Simulation summary

Calculations on CaY<sub>2</sub>HfO<sub>6</sub> (R3, No. 146) with hybrid DFT (HSE06) yield a calculated minimum direct band gap of 6.41 eV and a density ρ of 5.86 g/cc. Calculations on AlWCAs (P3m1, No. 156) with DFT (r2SCAN) yield a ΔH<sub>f</sub> of 0.27 eV per atom.